Calculated properties

Q: What does r²SCAN give for SrPtO3 (Cmcm)?
A: The magnetic moment is 0.00 μB/formula unit.